Q: What does r2SCAN with spin–orbit coupling give for Li2TlCrF6 (space group C2/c)?
A: The magnetocrystalline anisotropy (MCA) is 0.015 meV per magnetic atom and the total spin magnetisation (μ₀M_spin) is 0.27 T.